hybrid DFT (HSE06) run on Cu2 O2 Sr1 [I4₁/amd] finished: theoretical energy band gap = 3.19 eV; vs experiment: band gap = 3.3 eV (tetragonal, direct)
phonons at Γ and the response to a field (r2SCAN+rVV10) run on Ge1 Se2 Sr1 [Pmc2₁] finished: static dielectric constant used in AMSET = 22.4, effective polar phonon frequency in energy units = 22 meV